First-principles data

[r²SCAN] orthorhombic lanthanum orthoborate: electron density-of-states effective mass = 12 m_0, effective conduction band density of states (300 K) = 1e+21 per cm³, energy offset of the second conduction band from the first = 0.00 eV, hole mass = 2.2 m_0, density of states effective mass of holes = 6.2 m_0, valence-band effective DOS at 300 K = 3.9e+20 per cm³
[r²SCAN] monoclinic Na3Li(CO3)2 (C2/m): electron density-of-states effective mass = 0.67 m_0, effective conduction band density of states (300 K) = 1.4e+19 per cm³, energy offset of the second conduction band from the first = 0.81 eV, hole mass = 3.3 m_0, density of states effective mass of holes = 5.4 m_0, valence-band effective DOS at 300 K = 3.1e+20 per cm³
[r²SCAN] Ag2Cr3TaS8 (R-3m): electron density-of-states effective mass = 0.41 m_0, effective conduction band density of states (300 K) = 6.5e+18 per cm³, ΔE to next CB (same spin) = 0.08 eV, hole mass = 0.46 m_0, density of states effective mass of holes = 0.46 m_0, valence-band effective DOS at 300 K = 7.9e+18 per cm³
[r2SCAN+rVV10] monoclinic Rb2ScNpTe4 (P2/m): electron density-of-states effective mass = 1.2 m_0, effective conduction band density of states (300 K) = 3.1e+19 per cm³, ΔE to next CB (same spin) = 0.03 eV, hole mass = 0.68 m_0, density of states effective mass of holes = 1.7 m_0, valence-band effective DOS at 300 K = 5.7e+19 per cm³
[r²SCAN] rhombohedral Ca4Ce3NpN8 (R-3m): electron density-of-states effective mass = 13 m_0, effective conduction band density of states (300 K) = 1.2e+21 per cm³, ΔE to next CB (same spin) = 0.01 eV, hole mass = 21 m_0, density of states effective mass of holes = 11 m_0, valence-band effective DOS at 300 K = 9.4e+20 per cm³
[r2SCAN+rVV10] orthorhombic Ca3SnSe4 (Cmmm): electron density-of-states effective mass = 0.66 m_0, effective conduction band density of states (300 K) = 1.3e+19 per cm³, energy offset of the second conduction band from the first = 0.02 eV, hole mass = 0.87 m_0, density of states effective mass of holes = 2.0 m_0, valence-band effective DOS at 300 K = 7.2e+19 per cm³
[r²SCAN] SrBi2ZrO6 (R3): electron density-of-states effective mass = 2.9 m_0, effective conduction band density of states (300 K) = 1.2e+20 per cm³, energy offset of the second conduction band from the first = 0.40 eV, hole mass = 7.8 m_0, density of states effective mass of holes = 16 m_0, valence-band effective DOS at 300 K = 1.7e+21 per cm³
[r²SCAN] trigonal Cs2SiH6 (P-3m1): electron density-of-states effective mass = 0.42 m_0, effective conduction band density of states (300 K) = 6.7e+18 per cm³, energy offset of the second conduction band from the first = 1.37 eV, hole mass = 1.8 m_0, density of states effective mass of holes = 6.1 m_0, valence-band effective DOS at 300 K = 3.7e+20 per cm³
[r2SCAN+rVV10] C9H13ClO4 (P21): electron density-of-states effective mass = 5.2 m_0, effective conduction band density of states (300 K) = 3e+20 per cm³, energy offset of the second conduction band from the first = 0.01 eV, hole mass = 31 m_0, density of states effective mass of holes = 23 m_0, valence-band effective DOS at 300 K = 2.8e+21 per cm³
[r²SCAN] BaPd2S3 (P41212): electron density-of-states effective mass = 3.5 m_0, effective conduction band density of states (300 K) = 1.7e+20 per cm³, energy offset of the second conduction band from the first = 0.00 eV, hole mass = 1.3 m_0, density of states effective mass of holes = 1.2 m_0, valence-band effective DOS at 300 K = 3.3e+19 per cm³
[r2SCAN+U+rVV10] SrMnCl5 (C2/c): electron density-of-states effective mass = 12 m_0, effective conduction band density of states (300 K) = 1e+21 per cm³, ΔE to next CB (same spin) = 0.00 eV, hole mass = 1.7 m_0, density of states effective mass of holes = 6.1 m_0, valence-band effective DOS at 300 K = 3.8e+20 per cm³
[r2SCAN+rVV10] monoclinic Na3Dy2TmTe6 (C2/m): electron density-of-states effective mass = 1.3 m_0, effective conduction band density of states (300 K) = 3.6e+19 per cm³, energy offset of the second conduction band from the first = 0.33 eV, hole mass = 0.51 m_0, density of states effective mass of holes = 1.0 m_0, valence-band effective DOS at 300 K = 2.7e+19 per cm³
[r²SCAN] monoclinic SrAu2(SO4)4 (C2/c): electron density-of-states effective mass = 13 m_0, effective conduction band density of states (300 K) = 1.2e+21 per cm³, energy offset of the second conduction band from the first = 0.00 eV, hole mass = 5.9 m_0, density of states effective mass of holes = 5.6 m_0, valence-band effective DOS at 300 K = 3.3e+20 per cm³
[r2SCAN+rVV10] trigonal CoSeCl (P3m1): electron density-of-states effective mass = 4.8 m_0, effective conduction band density of states (300 K) = 2.7e+20 per cm³, energy offset of the second conduction band from the first = 0.25 eV, hole mass = 3.2 m_0, density of states effective mass of holes = 12 m_0, valence-band effective DOS at 300 K = 1.1e+21 per cm³
[r2SCAN+rVV10] orthorhombic BPSe4 (I222): electron density-of-states effective mass = 0.93 m_0, effective conduction band density of states (300 K) = 2.3e+19 per cm³, energy offset of the second conduction band from the first = 1.89 eV, hole mass = 1.3 m_0, density of states effective mass of holes = 2.2 m_0, valence-band effective DOS at 300 K = 7.9e+19 per cm³
[r2SCAN+rVV10] monoclinic Sr2LaPaP4 (P2/m): electron density-of-states effective mass = 0.54 m_0, effective conduction band density of states (300 K) = 1e+19 per cm³, energy offset of the second conduction band from the first = 0.05 eV, hole mass = 0.53 m_0, density of states effective mass of holes = 0.61 m_0, valence-band effective DOS at 300 K = 1.2e+19 per cm³